Calculated properties

Au3 Y1 (space group Pmmn, No. 59) was studied in r²SCAN, where its conventional cell volume (Z = 2) equals 158.7 Å³ and its volume per atom equals 19.84 Å³.
Within r²SCAN, C3 Hg2 In1 Ti4 (space group P3m1, No. 156) is found to have a conventional cell volume (Z = 1) of 146.5 Å³ and a volume per atom of 14.65 Å³.
Ni1 Sn1 Th1 (space group F$\bar{4}$3m, No. 216) was studied in r2SCAN+rVV10, where its conventional cell volume equals 279.2 Å³, its number of formula units Z equals 4 and its volume per atom equals 23.27 Å³.
Within Stillinger-Weber (force field), Cd4 S2 Te3 Zn1 (space group Cm, No. 8) is found to have a conventional cell volume of 575.6 Å³ and a number of formula units Z of 2.